Computed values

Calculations on MgCoH3 [Pm-3m] (double counting: following, kelvin: 1200) with PBEsol+DMFT at 1200 K yield a smaller of the magnetic-ion shares of the valence and conduction band edge states in DMFT, taken as 0 when no gap exists or a wide band sets it of 0.0 %.

Calculations on CrBr2 [C2/m] (double counting: following, kelvin: 600) with PBEsol+DMFT at 600 K yield a smaller of the magnetic-ion shares of the valence and conduction band edge states in DMFT, taken as 0 when no gap exists or a wide band sets it of 71 % and a DMFT average long-lived local moment per Cr atom of 4.0 Bohr magnetons.

With PBEsol+DMFT at 600 K, we obtain for Cu2 Ni1 O4 [No. 227] (double counting: following, kelvin: 600) a smaller of the magnetic-ion shares of the valence and conduction band edge states in DMFT, taken as 0 when no gap exists or a wide band sets it of 0.0 %.

With PBEsol+DMFT at 600 K, we obtain for Mn2 O3 [No. 148] (double counting: following, kelvin: 600) a smaller of the magnetic-ion shares of the valence and conduction band edge states in DMFT, taken as 0 when no gap exists or a wide band sets it of 43 %.

Calculations on KFe4Bi12 [Im-3] (double counting: fixed, kelvin: 600) with PBEsol+DMFT at 600 K with a fixed double counting yield a smaller of the magnetic-ion shares of the valence and conduction band edge states in DMFT, taken as 0 when no gap exists or a wide band sets it of 0.0 %.

With PBEsol+DMFT at 600 K, we obtain for Ruddlesden-Popper Sr$_{3}$Mn$_{2}$O$_{7}$ a smaller of the magnetic-ion shares of the valence and conduction band edge states in DMFT, taken as 0 when no gap exists or a wide band sets it of 72 % and a DMFT average long-lived local moment per Mn atom of 2.9 Bohr magnetons.

Calculations on Cl2 Co1 N1 Sr2 [No. 71] (double counting: following, kelvin: 600) with PBEsol+DMFT at 600 K yield a smaller of the magnetic-ion shares of the valence and conduction band edge states in DMFT, taken as 0 when no gap exists or a wide band sets it of 0.0 %.

Calculations on Li1 Mn1 O4 V1 [No. 63] with PBEsol+DMFT at 600 K yield a smaller of the magnetic-ion shares of the valence and conduction band edge states in DMFT, taken as 0 when no gap exists or a wide band sets it of 1 % and a DMFT average long-lived local moment per Mn atom of 4.8 Bohr magnetons.

With PBEsol+DMFT at 600 K, we obtain for Be1 Mn1 O2 [No. 33] (double counting: following, kelvin: 600) a smaller of the magnetic-ion shares of the valence and conduction band edge states in DMFT, taken as 0 when no gap exists or a wide band sets it of 0.0 %.

With PBEsol+DMFT at 600 K with J = 0.44 eV and a fixed double counting, we obtain for hexagonal CoSe (j: 0.44, double counting: fixed, kelvin: 600) a smaller of the magnetic-ion shares of the valence and conduction band edge states in DMFT, taken as 0 when no gap exists or a wide band sets it of 0.0 %.

Calculations on Cr2 Lu2 O7 [No. 88] (double counting: following, kelvin: 300) with PBEsol+DMFT at 300 K yield a smaller of the magnetic-ion shares of the valence and conduction band edge states in DMFT, taken as 0 when no gap exists or a wide band sets it of 0.0 %.

With PBEsol+DMFT at 600 K with a fixed double counting, we obtain for Ni3 S2 [No. 155] (double counting: fixed, kelvin: 600) a smaller of the magnetic-ion shares of the valence and conduction band edge states in DMFT, taken as 0 when no gap exists or a wide band sets it of 0.0 %.

Calculations on Fe1 Sb1 Zr1 [No. 62] (double counting: fixed, kelvin: 600) with PBEsol+DMFT at 600 K with a fixed double counting yield a smaller of the magnetic-ion shares of the valence and conduction band edge states in DMFT, taken as 0 when no gap exists or a wide band sets it of 0.0 %.

Calculations on Mg2 Mn1 O3 [No. 13] (double counting: following, kelvin: 600) with PBEsol+DMFT at 600 K yield a smaller of the magnetic-ion shares of the valence and conduction band edge states in DMFT, taken as 0 when no gap exists or a wide band sets it of 0.0 %.

With PBEsol+DMFT at 600 K with no U on the anions, we obtain for F3 Ni1 [No. 148] (double counting: following, kelvin: 600) a smaller of the magnetic-ion shares of the valence and conduction band edge states in DMFT, taken as 0 when no gap exists or a wide band sets it of 7 %.

With PBEsol+DMFT at 600 K with a fixed double counting, we obtain for Ga3 Nb5 [No. 140] (double counting: fixed, kelvin: 600) a smaller of the magnetic-ion shares of the valence and conduction band edge states in DMFT, taken as 0 when no gap exists or a wide band sets it of 0.0 %.